r2SCAN+rVV10 run on Cs3AuS2 (R-3c) finished: average Bader volume per Cs atom = 40.4 Å³, average Bader volume per Au atom = 34.7 Å³, average Bader volume per S atom = 36.8 Å³
r2SCAN+rVV10 run on Rb2BaCeS4 (Imma, orthorhombic) finished: average Bader volume per Rb atom = 28.7 Å³, average Bader volume per Ba atom = 27.5 Å³, average Bader volume per Ce atom = 19.4 Å³, average Bader volume per S atom = 35.6 Å³
r²SCAN run on PdAu2Bi (P4/mmm) finished: average Bader volume per Pd atom = 17.4 Å³, average Bader volume per Au atom = 20.6 Å³, average Bader volume per Bi atom = 20.3 Å³
r²SCAN run on Mg8RhSn2 (Immm, orthorhombic) finished: average Bader volume per Mg atom = 7.9 Å³, average Bader volume per Rh atom = 62.2 Å³, average Bader volume per Sn atom = 54.0 Å³
r2SCAN+U+rVV10 run on MnH10C8O12 (P-1, triclinic) finished: average Bader volume per Mn atom = 10.0 Å³, average Bader volume per H atom = 1.5 Å³, average Bader volume per C atom = 7.3 Å³, average Bader volume per O atom = 16.5 Å³
r2SCAN+rVV10 run on CsAg2Sc3Te6 (C2/m, monoclinic) finished: average Bader volume per Cs atom = 41.6 Å³, average Bader volume per Ag atom = 21.9 Å³, average Bader volume per Sc atom = 11.7 Å³, average Bader volume per Te atom = 42.0 Å³
r²SCAN run on Ag6Al5 (Cm, monoclinic) finished: average Bader volume per Ag atom = 19.3 Å³, average Bader volume per Al atom = 13.1 Å³
r2SCAN+rVV10 run on Fr2Ni3S4 (Fmmm, orthorhombic) finished: average Bader volume per Fr atom = 39.0 Å³, average Bader volume per Ni atom = 13.6 Å³, average Bader volume per S atom = 25.6 Å³
r²SCAN run on CuInTiS4 (Imma) finished: average Bader volume per Cu atom = 14.2 Å³, average Bader volume per In atom = 14.6 Å³, average Bader volume per Ti atom = 9.1 Å³, average Bader volume per S atom = 24.5 Å³
r²SCAN run on TbPdSn (Pnma, orthorhombic) finished: average Bader volume per Tb atom = 17.9 Å³, average Bader volume per Pd atom = 23.7 Å³, average Bader volume per Sn atom = 24.7 Å³
r²SCAN run on Y2RhGe (P2_1/m, monoclinic) finished: average Bader volume per Y atom = 16.4 Å³, average Bader volume per Rh atom = 28.5 Å³, average Bader volume per Ge atom = 28.1 Å³
r²SCAN run on Rb3Tb2DyO6 (C2/m, monoclinic) finished: average Bader volume per Rb atom = 23.0 Å³, average Bader volume per Tb atom = 14.4 Å³, average Bader volume per Dy atom = 13.9 Å³, average Bader volume per O atom = 15.8 Å³